CsCdP (No. 187); HLE16 (remark: doubtful); mean electronic dielectric constant ε_∞: 6.783; directionally averaged long-wavelength refractive index: 2.604
Ca2AgZn2P3 (No. 194), neutral vacancy on the silver sublattice, 48-atom cell, from the pure elements; PET-OMat-S (machine-learned potential); formation enthalpy: 0.09 eV
gamma-TiCu; GGA-PBEsol; K_0: 148 GPa
MgZnGe (No. 62); HSE; calculated electronic band gap: 0.00 eV